First-principles data

Within DFT-r2SCAN, KNp2Se6 (Immm, #71) is found to have a unit-cell volume of 515.0 Å³, a number of formula units Z of 2 and a volume per atom of 28.61 Å³.

NaGa4 (I4/mmm) was studied in PET-OMAD-S (machine-learned potential), where its unit-cell volume equals 195.6 Å³, its number of formula units Z equals 2 and its volume per atom equals 19.56 Å³.

Within DFT-r2SCAN, B4In3K2LaN4Sb (P3m1, #156) is found to have a unit-cell volume (15 atoms) of 363.4 Å³.

Hf2PtPd (Amm2) was studied in BEEF-vdW, where its unit-cell volume (8 atoms) equals 151.6 Å³.

Within PBE+D3, Mg2STe (R3m) is found to have a unit-cell volume (hexagonal axes, 12 atoms) of 328.7 Å³.

Cd4F4H6MgO8Pb (Pm, #6) was studied in r2SCAN+rVV10, where its unit-cell volume (Z = 1) equals 256.6 Å³ and its volume per atom equals 10.69 Å³.

CdHgS2 (P3m1, #156) was studied in DFT-PBE, where its unit-cell volume equals 107.6 Å³ and its number of formula units Z equals 1.

Within DFT-PBEsol, Hf5Zr3N8 (Cm) is found to have a unit-cell volume of 368.1 Å³ and a number of formula units Z of 2.

Within BEEF-vdW, CuZr (Cmmm, #65) (remark: doubtful: it relaxed to a cell whose proportions differ from the given one's by over 8%) is found to have a unit-cell volume (Z = 4) of 141.5 Å³.

Within LAK, CaPdCuGe2 (I-4m2) is found to have a unit-cell volume (Z = 2) of 188.8 Å³.

Within DFT (LDA), La3ZnN (P4/mmm) is found to have a unit-cell volume (Z = 1) of 113.3 Å³.

Within r2SCAN+rVV10, Ba8HP5 (I-4, #82) is found to have a unit-cell volume (Z = 2) of 909.2 Å³.

Pt2Cu3Al5 (P4/mmm) was studied in DFT-PBEsol, where its unit-cell volume equals 135.7 Å³, its number of atoms in the cell equals 10 and its volume per atom equals 13.57 Å³.

Cu2PdY3 (P4/mmm, #123) was studied in DFT-HSE06, where its unit-cell volume equals 128.6 Å³, its number of atoms in the cell equals 6 and its volume per atom equals 21.43 Å³.

Ga4MnRe3Si4 (I4mm, #107) was studied in DFT-r2SCAN, where its unit-cell volume (Z = 2) equals 319.2 Å³.

AlN3Ti2 (P4/mmm, #123) was studied in DFT-r2SCAN, where its unit-cell volume (24 atoms) equals 220.1 Å³.